At the r²SCAN shifted to the HSE06 gap level, AgIrF7 in Pnma shows a refractive index extrapolated to infinite wavelength of 2.25, an electronic part of the relative permittivity (εel) of 5.05, a long-wavelength refractive-index anisotropy of 0.661, a birefringence at 589 nm of 4.914 and an energy at which direct absorption first reaches 1 per micrometre of 1.57 eV.

At the r²SCAN shifted to the HSE06 gap level, LiBa3NbO6 in R-3c shows a refractive index extrapolated to infinite wavelength of 1.99, an electronic part of the relative permittivity (εel) of 3.98, a n(589 nm) of 2.04, a long-wavelength refractive-index anisotropy of 0.001, a birefringence at 589 nm of 0.002 and a constringence of 30.

According to r²SCAN+U shifted to the HSE06 gap, pyrochlore Mn2O7Y2 has a refractive index extrapolated to infinite wavelength of 2.42, an electronic part of the relative permittivity (εel) of 5.85, a n(589 nm) of 2.61, an energy at which direct absorption first reaches 1 per micrometre of 2.69 eV, a computed energy difference ΔE (absorption onset minus band gap) of 0.05 eV and an energy at which direct absorption first reaches 10 per micrometre of 3.19 eV.

At the r²SCAN+rVV10 shifted to the HSE06 gap level, BiK in P21/c, No. 14 shows a refractive index extrapolated to infinite wavelength of 3.29, an electronic part of the relative permittivity (εel) of 10.8, a n(589 nm) of 3.46, a long-wavelength refractive-index anisotropy of 0.491, a birefringence at 589 nm of 0.966 and an energy at which direct absorption first reaches 1 per micrometre of 0.89 eV.

At the r²SCAN+U shifted to the HSE06 gap level, B2CoO6Sr2 in C2/m, No. 12 shows a refractive index extrapolated to infinite wavelength of 1.77, an electronic part of the relative permittivity (εel) of 3.13, a n(589 nm) of 1.79, a long-wavelength refractive-index anisotropy of 0.071, a birefringence at 589 nm of 0.075 and a constringence of 56.

At the r²SCAN shifted to the HSE06 gap level, Ag2F6Se in P42/mnm, No. 136 shows a refractive index extrapolated to infinite wavelength of 1.77, an electronic part of the relative permittivity (εel) of 3.14, a n(589 nm) of 1.82, a long-wavelength refractive-index anisotropy of 0.012, a birefringence at 589 nm of 0.009 and a constringence of 21.

According to r²SCAN+U shifted to the HSE06 gap, Mn3NdO12V4 in R-3, No. 148 (remark: 4f levels left out) has a refractive index extrapolated to infinite wavelength of 2.85, an electronic part of the relative permittivity (εel) of 8.13, a n(589 nm) of 2.98, an energy at which direct absorption first reaches 1 per micrometre of 1.62 eV, a computed energy difference ΔE (absorption onset minus band gap) of 0.02 eV and an energy at which direct absorption first reaches 10 per micrometre of 1.77 eV.

At the r²SCAN shifted to the HSE06 gap level, ZnGeAsP in I212121 shows a refractive index extrapolated to infinite wavelength of 3.29, an electronic part of the relative permittivity (εel) of 10.8, a n(589 nm) of 3.94, a long-wavelength refractive-index anisotropy of 0.038, a birefringence at 589 nm of 0.056 and an energy at which direct absorption first reaches 1 per micrometre of 1.77 eV.

At the r²SCAN+U shifted to the HSE06 gap level, CdO14P4V2 in P-1, No. 2 shows a refractive index extrapolated to infinite wavelength of 1.73, an electronic part of the relative permittivity (εel) of 2.98, a n(589 nm) of 1.75, a long-wavelength refractive-index anisotropy of 0.079, a birefringence at 589 nm of 0.089 and a constringence of 37.

According to r²SCAN shifted to the HSE06 gap, BaNbAsO6 in P312 has a refractive index extrapolated to infinite wavelength of 1.93, an electronic part of the relative permittivity (εel) of 3.72, a n(589 nm) of 1.97, a long-wavelength refractive-index anisotropy of 0.100, a birefringence at 589 nm of 0.113 and a constringence of 31.

At the r²SCAN shifted to the HSE06 gap level, Gd4O4Se4V in C2/m, No. 12 shows a refractive index extrapolated to infinite wavelength of 2.57, an electronic part of the relative permittivity (εel) of 6.63, a n(589 nm) of 2.82, a long-wavelength refractive-index anisotropy of 0.231, a birefringence at 589 nm of 0.545 and an energy at which direct absorption first reaches 1 per micrometre of 1.92 eV.

At the r²SCAN+rVV10 shifted to the HSE06 gap level, Br6CaScTl in P-31c, No. 163 shows a refractive index extrapolated to infinite wavelength of 1.90, an electronic part of the relative permittivity (εel) of 3.61, a n(589 nm) of 1.96, a long-wavelength refractive-index anisotropy of 0.002, a birefringence at 589 nm of 0.000 and a constringence of 20.

At the r²SCAN+U shifted to the HSE06 gap level, CrO4V in Pmn21, No. 31 shows a refractive index extrapolated to infinite wavelength of 2.76, an electronic part of the relative permittivity (εel) of 7.61, a n(589 nm) of 3.39, a long-wavelength refractive-index anisotropy of 0.263, a birefringence at 589 nm of 0.273 and an energy at which direct absorption first reaches 1 per micrometre of 2.03 eV.

According to r²SCAN+rVV10 shifted to the HSE06 gap, C2Cl6S7 in P-1, No. 2 has a refractive index extrapolated to infinite wavelength of 1.96, an electronic part of the relative permittivity (εel) of 3.85, a n(589 nm) of 2.03, a long-wavelength refractive-index anisotropy of 0.266, a birefringence at 589 nm of 0.319 and a constringence of 21.

According to r²SCAN+rVV10 shifted to the HSE06 gap, BaS2Tl2 in R-3m, No. 166 has a refractive index extrapolated to infinite wavelength of 2.67, an electronic part of the relative permittivity (εel) of 7.12, a n(589 nm) of 2.96, a long-wavelength refractive-index anisotropy of 0.024, a birefringence at 589 nm of 0.090 and an energy at which direct absorption first reaches 1 per micrometre of 2.65 eV.

According to r²SCAN+rVV10 shifted to the HSE06 gap, Br7CsSn3 in C2/m, No. 12 has a refractive index extrapolated to infinite wavelength of 2.36, an electronic part of the relative permittivity (εel) of 5.58, a n(589 nm) of 2.58, a long-wavelength refractive-index anisotropy of 0.197, a birefringence at 589 nm of 0.333 and an energy at which direct absorption first reaches 1 per micrometre of 2.69 eV.